First-principles data

Crystal & Space group & Theory & Formation energy [eV per atom] \\
\hline
Nd3As2Se & Immm & r2SCAN & -2.0 \\